Simulation summary

band alignment in G0W0 (on r²SCAN's bands) predicts that the (010) surface of MgB2C2 (Pnnm, orthorhombic) has a surface G0W0 ionization potential of 3.46 eV and a surface one-shot GW electron affinity at the most stable facet of 1.11 eV.
band alignment in G0W0 (on r²SCAN's bands) gives the (01-11) surface of hexagonal Y2O2S (P-3m1, trigonal) a surface G0W0 ionization potential of 6.75 eV and a surface one-shot GW electron affinity at the most stable facet of 1.84 eV.
band alignment in G0W0 (on r²SCAN's bands) predicts that the (11-20) surface of Ba3As2S6 (R3c) (against: CdTe) has a surface G0W0 ionization potential of 5.84 eV, an E_vac − E_CBM (G_0W_0) of 2.36 eV, a G0W0 conduction band offset relative to CdTe for the most stable surface of 2.12 eV, a VBO for holes coming from CdTe (G₀W₀, most stable face) of -0.44 eV and a lower of the electron and hole barriers from CdTe (G0W0) of -0.44 eV.